First-principles data

crystal; theory; remark; Γ-point TO mode frequency [1/cm]
spinel Co₃O₄; r2SCAN+U; the highest polar mode's; 673
chalcostibite CuSbS₂; r2SCAN+rVV10; the highest polar mode's; 346